[DFT-r2SCAN] Pd9V2Zn [P4/mmm]: hull distance = 2 meV atom⁻¹, atomization energy per atom = 4.29 eV per atom, N(E_F) = 0.79 per eV per atom, bare Sommerfeld coefficient = 22.4 mJ/(mol K²), mass density = 10.72 g/cm^3
[PBEsol+DMFT] Pd2Ta3 [I4/mmm], -2% (001) biaxial strain: electronic specific heat coefficient C_el/T = 8.360 mJ/(mol K²)
[a learned potential, harmonic, at constant volume, without any electrons' part, on a structure that the potential relaxed and DFT didn't] MoTe2 [P6_3/mmc], at: M: harmonic heat capacity at 298 K by a learned potential = 70.5 J/(mol K)
[r2SCAN+rVV10] AmAuRaSe3 [Cmcm]: hull distance = 0.0 meV atom⁻¹, atomization energy per atom = 4.27 eV per atom, N(E_F) = 0.57 per eV per atom, bare Sommerfeld coefficient = 8.10 mJ/(mol K²), mass density = 8.95 g/cm^3, formation energy with SOC = -1.573 eV per atom